Calculated properties

Formula  Symmetry  Method  Energy of mixing ΔE_mix (reference states: PdIn₂ and NiIn₂, both in space group Fm-3m) [meV per atom]
In₈Ni₃Pd  Pm-3m  SCAN+rVV10  3.687